Simulation summary

Calculations on Ag6ClF7 [No. 146] with r2SCAN yield a V_zz(Cl) of -6.00 ×10²¹ V/m², an asymmetry parameter of the electric field gradient at Cl of 0.00, a magnitude of e²qQ/h at the Cl site of 11.9 MHz and a highest ν_NQR(Cl) of 5.93 MHz.
Calculations on GdGa3(BO3)4 [R32] with r2SCAN yield a V_zz(Gd) of -10.0 ×10²¹ V/m², an asymmetry parameter of the electric field gradient at Gd of 0.00, a magnitude of e²qQ/h at the Gd site of 309 MHz, a highest ν_NQR(Gd) of 154 MHz, a V_zz(Ga) of -1.18 ×10²¹ V/m² and an asymmetry parameter of the electric field gradient at Ga of 0.26.
With r2SCAN, we obtain for Au6Zn8Ga [R-3] a V_zz(Ga) of 10.7 ×10²¹ V/m², an asymmetry parameter of the electric field gradient at Ga of 0.00, a magnitude of e²qQ/h at the Ga site of 44.0 MHz and a highest ν_NQR(Ga) of 22.0 MHz.
Calculations on MnNa2Se2S [No. 12] with r2SCAN yield a V_zz(S) of -8.35 ×10²¹ V/m², an asymmetry parameter of the electric field gradient at S of 0.29, a magnitude of e²qQ/h at the S site of 14.0 MHz and a highest ν_NQR(S) of 7.10 MHz.
Calculations on SnLi2SiS4 [No. 8] with r2SCAN yield a V_zz(Li) of 0.151 ×10²¹ V/m², an asymmetry parameter of the electric field gradient at Li of 0.20, a magnitude of e²qQ/h at the Li site of 0.146 MHz, a highest ν_NQR(Li) of 0.074 MHz, a V_zz(Sn) of -12.1 ×10²¹ V/m² and an asymmetry parameter of the electric field gradient at Sn of 0.11.
With r2SCAN, we obtain for SnPd2Ba2 [No. 15] a V_zz(Ba) of -10.8 ×10²¹ V/m², an asymmetry parameter of the electric field gradient at Ba of 0.78, a magnitude of e²qQ/h at the Ba site of 61.8 MHz, a highest ν_NQR(Ba) of 33.9 MHz, a V_zz(Pd) of 13.2 ×10²¹ V/m² and an asymmetry parameter of the electric field gradient at Pd of 0.11.
Calculations on Mg4LaCa [No. 44] with r2SCAN yield a V_zz(Ca) of -1.75 ×10²¹ V/m², an asymmetry parameter of the electric field gradient at Ca of 0.11, a magnitude of e²qQ/h at the Ca site of 1.73 MHz, a highest ν_NQR(Ca) of 0.371 MHz, a V_zz(La) of 6.23 ×10²¹ V/m² and an asymmetry parameter of the electric field gradient at La of 0.05.
With r2SCAN+U, we obtain for GaFe2LaCa2O8 [No. 6] a V_zz(Ga) of 4.27 ×10²¹ V/m², an asymmetry parameter of the electric field gradient at Ga of 0.19, a magnitude of e²qQ/h at the Ga site of 17.7 MHz and a highest ν_NQR(Ga) of 8.89 MHz.
With r2SCAN, we obtain for BaCa6Mg2 [P4/mmm] a V_zz(Ba) of 1.99 ×10²¹ V/m², an asymmetry parameter of the electric field gradient at Ba of 0.00, a magnitude of e²qQ/h at the Ba site of 11.4 MHz, a highest ν_NQR(Ba) of 5.68 MHz, a V_zz(Mg) of -0.70 ×10²¹ V/m² and an asymmetry parameter of the electric field gradient at Mg of 0.00.
Calculations on KLiPtBr6 [P312] with r2SCAN+rVV10 yield a V_zz(K) of -1.23 ×10²¹ V/m², an asymmetry parameter of the electric field gradient at K of 0.00, a magnitude of e²qQ/h at the K site of 1.79 MHz, a highest ν_NQR(K) of 0.893 MHz, a V_zz(Li) of 0.025 ×10²¹ V/m² and an asymmetry parameter of the electric field gradient at Li of 0.00.
Calculations on Ba2NiCu2 [R-3m] with r2SCAN+rVV10 yield a V_zz(Cu) of 6.69 ×10²¹ V/m², an asymmetry parameter of the electric field gradient at Cu of 0.00, a magnitude of e²qQ/h at the Cu site of 35.6 MHz and a highest ν_NQR(Cu) of 17.8 MHz.
With r2SCAN+rVV10, we obtain for Na2PbO6H6 [No. 148] a V_zz(Na) of 0.30 ×10²¹ V/m², an asymmetry parameter of the electric field gradient at Na of 0.00, a magnitude of e²qQ/h at the Na site of 0.763 MHz, a highest ν_NQR(Na) of 0.382 MHz, a V_zz(Pb) of 2.26 ×10²¹ V/m² and an asymmetry parameter of the electric field gradient at Pb of 0.00.
With r2SCAN, we obtain for CmNi2Pt3 [No. 191] a V_zz(Ni) of 1.12 ×10²¹ V/m², an asymmetry parameter of the electric field gradient at Ni of 0.00, a magnitude of e²qQ/h at the Ni site of 4.37 MHz and a highest ν_NQR(Ni) of 2.19 MHz.
With r2SCAN+rVV10, we obtain for VAgP2S6 [No. 13] a V_zz(P) of 2.70 ×10²¹ V/m² and an asymmetry parameter of the electric field gradient at P of 0.88.
With r2SCAN, we obtain for Ac2LiSbS6 [No. 14] a V_zz(Sb) of 5.33 ×10²¹ V/m², an asymmetry parameter of the electric field gradient at Sb of 0.13, a magnitude of e²qQ/h at the Sb site of 70.0 MHz and a highest ν_NQR(Sb) of 20.9 MHz.
With r2SCAN+rVV10, we obtain for TiMo2Se2S4 [P3m1] a V_zz(Ti) of -5.45 ×10²¹ V/m², an asymmetry parameter of the electric field gradient at Ti of 0.00, a magnitude of e²qQ/h at the Ti site of 32.6 MHz and a highest ν_NQR(Ti) of 6.98 MHz.